Calculated properties

crystal, method, remark, ideal work of separation [J/m²], "min(W_sep, 2γ_metal) [J/m²]", angle of contact [°]
Al-terminated γ-LiAlO2-structured LiAlO2(101) covered by Nb(110), r²SCAN+rVV10, this method failed a lab check: a work of adhesion's change between two substrates, 2.09, 2.09, 98.9